r2SCAN+rVV10 predicts that a-Se<sub>79</sub>As<sub>11</sub>Sb<sub>10</sub> (remark: a learned potential made the glass; its conductivities tend to be high) has a Cahill-Pohl minimum thermal conductivity at room temperature of 0.24 W m-1 K-1, a glass-limit thermal conductivity from Cahill's formula for T ≫ Θ<sub>D</sub> of 0.24 W m-1 K-1, a P-wave velocity V<sub>P</sub> of 2.05 km s⁻¹ and a transverse speed of sound of 1.07 km s⁻¹.

DFT-r2SCAN gives L11 PdPt a compression modulus of 231 GPa.

r2SCAN+rVV10 gives δ-ZnCl<sub>2</sub>(100) on zircon-type gadolinium vanadate (100) an interfacial work of separation of 0.923 J/m², a shortest interfacial contact distance of 1.91 Å and an interface dipole potential of 0.625 eV.

r2SCAN+rVV10 predicts that M-type lutetium tantalate (uniaxial strain ε = -1.5% along [001]) has a strain energy per atom of 2.521 meV/atom and a uniaxial tensile stress (negative in compression) of -4.574 GPa.

DFT-r2SCAN predicts that In2S3 in R-3c has a heat of formation of -0.75 eV/atom. In the lab, In2S3 (I41/amd) shows a formation enthalpy of -85 kcal/mol (298 K).

r2SCAN+rVV10 gives cubic barium oxide (100) on hexagonal tungsten diselenide (0001) an interfacial work of separation of 0.41 J/m², a shortest interfacial contact distance of 3.55 Å and an interface dipole potential of -0.72 eV.

MS2 gives AuAlSiSe<sub>4</sub> in I-4, tetragonal a calculated minimum direct energy gap of 2.000 eV.

DFT-r2SCAN predicts that YPt<sub>5</sub>Si in P4/mmm, tetragonal has an elastic stiffness C11 of 290 GPa, an elastic stiffness C12 of 188 GPa, an elastic stiffness C13 of 138 GPa, an elastic stiffness C33 of 319 GPa, an elastic stiffness C44 of 64.4 GPa and an elastic stiffness C66 of 129 GPa.

DFT-r2SCAN gives Mg<sub>2</sub>Zn<sub>2</sub>S<sub>3</sub>Se in Pm, monoclinic (uniaxial strain ε = +1.6% along [010]) a strain energy per atom of 1.219 meV/atom and a uniaxial tensile stress (negative in compression) of 1.105 GPa.

DFT-r2SCAN gives ZrNb<sub>2</sub>C<sub>3</sub> in Immm, orthorhombic a distance between the nearest niobium and carbon atoms of 2.25 Å and a distance between the nearest zirconium and carbon atoms of 2.28 Å.

DFT-r2SCAN gives the Mössbauer hyperfine parameters of 121Sb in MgAgAs-type ErPtSb a Sb Mössbauer isomer shift with respect to InSb of 1.65 mm/s and an eQV_zz(Sb) of 0.00 mm/s.

MACE-MPA-0 (machine-learned potential) predicts that Rh6FeIr in P-6m2 (1 + 1 superlattice) has a compression modulus of 261 GPa.

r2SCAN+U gives BaVMoO<sub>6</sub> in C2, monoclinic a Curie point of 22 K, a magnetic transition temperature (MFA) of 35 K, a Curie–Weiss θ of 35 K, a bandwidth of the spin-wave dispersion of 27 meV, a spin-wave exchange stiffness D of 49 meV Å² and an exchange stiffness constant A<sub>ex</sub> of 0.15 pJ/m.

DFT-r2SCAN predicts that a neutral P vacancy (3-fold site) in CaAsP2 in P-1 (32-atom cell, from the pure elements) has a formation enthalpy of 1.93 eV.

DFT-r2SCAN gives Mg2Pt2In in Immm a mean atomic volume of 18.4 Å^3/atom.

r2SCAN+rVV10 predicts that C<sub>20</sub>H<sub>36</sub>N<sub>4</sub>O<sub>4</sub>P<sub>2</sub>S<sub>4</sub> in P-1, triclinic has an O 2p orbital occupancy per atom of 4.6, a band center ε_2p − E<sub>VBM</sub> of occupied O states of -5.22 eV, a N 2p orbital occupancy per atom of 3.6, a band center ε_2p − E<sub>VBM</sub> of occupied N states of -6.15 eV, a S 3p orbital occupancy per atom of 4.5 and a band center ε_3p − E<sub>VBM</sub> of occupied S states of -1.65 eV.

r2SCAN+U gives Cs<sub>2</sub>NiPd<sub>3</sub>F<sub>12</sub> in C2/m, monoclinic a F 2p orbital occupancy per atom of 5.6 and a band center ε_2p − E<sub>VBM</sub> of occupied F states of -4.29 eV.

DFT-r2SCAN predicts that Y<sub>4</sub>PdAl in F-43m, cubic has a median phonon energy weighted by contribution to the resistivity at 77 K of 10 meV.

DFT-r2SCAN predicts that BaYPd<sub>2</sub>As<sub>2</sub> in P-3m1, trigonal has a CIELAB lightness L* of 73, an a* coordinate in CIELAB color space of -7, a b* of 19 and a CIELAB chroma C* of 20.

DFT-r2SCAN predicts that KNaThF<sub>6</sub> in P-3, trigonal (at 300 kelvin) has an upper cut-off frequency enclosing 50% of the integrated spectral thermal conductivity κ(ω) of 38 1/cm and an upper cut-off frequency enclosing 90% of the integrated spectral thermal conductivity κ(ω) of 216 1/cm.

DFT-HSE06 gives a F-for-O substitution (FO) in strontium aluminate (SrAl<sub>2</sub>O<sub>4</sub>) in P6<sub>3</sub>, hexagonal (6c lattice site at (0.09, 0.37, 0.51) in reduced coordinates) a transition level ε(−/+) measured from the VBM of 4.98 eV and a transition level ε(−/+) measured down from the CBM of 0.85 eV.

DFT-r2SCAN gives Sc<sub>4</sub>Co<sub>2</sub>In<sub>5</sub> in P2/m, monoclinic a Sc 3d orbital occupancy per atom of 1.9, a DOS-weighted average of E − E<sub>F</sub> over occupied Sc 3d states of -1.72 eV, a Co 3d orbital occupancy per atom of 7.8, a DOS-weighted average of E − E<sub>F</sub> over occupied Co 3d states of -2.05 eV, an In 5s orbital occupancy per atom of 1.2 and a DOS-weighted average of E − E<sub>F</sub> over occupied In 5s states of -5.67 eV.

r2SCAN+rVV10 with HSE06 band edges predicts that a Fe-for-Zn substitution (FeZn) in ZnMoTeO<sub>6</sub> in P2<sub>1</sub>2<sub>1</sub>2, orthorhombic (defect formation energy minimized over growth conditions) has a formation energy (charge +4, Fermi level at VBM) of -2.20 eV, a formation energy (charge +3, Fermi level at VBM) of -2.51 eV, a formation energy (charge +2, Fermi level at VBM) of -2.46 eV, a formation energy (charge +1, Fermi level at VBM) of -2.17 eV and a formation energy (charge 0, Fermi level at VBM) of 0.43 eV.

r2SCAN+rVV10 gives a-Ta<sub>2</sub>O<sub>5</sub>-TiO<sub>2</sub>-Nb<sub>2</sub>O<sub>5</sub> (molar ratio 38.5:46.2:15.4) (remark: a learned potential made the glass) a material density of 5.82 g/cm³.